C15 HfW2 (space group Fd-3m), on the lattice of TaW2 by DFT-PBEsol => bulk modulus 284 GPa
Cu3SiO4 (space group C2) by DFT-HSE06 => theoretical band gap 1.4 eV
PtNi5 (space group P-6m2), biaxially strained by -1.5% in the (0001) plane by MEAM (force field) => volume 12 Å³ per atom
In3BiTe(1 0 0) surface (space group P2_1/m), top layer a half-occupied layer of In, then Te by r2SCAN+rVV10 => work function 4.4 eV